CaGa4O7 in Pmn21
functional: r²SCAN
remark: signs depend on the cell's orientation
linear electro-optic coefficient r23: -5.05 pm/V
linear electro-optic coefficient r13: 2.61 pm/V
linear electro-optic coefficient r33: -1.36 pm/V
linear electro-optic coefficient r51: 1.17 pm/V
linear electro-optic coefficient r42: -0.46 pm/V

In2RhS4 in Imma
functional: r²SCAN
average volume per atom: 21.3 A^3/atom

amorphous Bi58Nb35Ti7 oxide
functional: r²SCAN+rVV10
remark: a learned potential made the glass
high-frequency relative permittivity (ε∞): 5.11
total static dielectric constant: 33.4

2H-CrS2
functional: r²SCAN+rVV10
E above hull: 179 meV per atom
cohesive energy per atom: 4.00 eV/atom
D_calc: 3.78 g/cc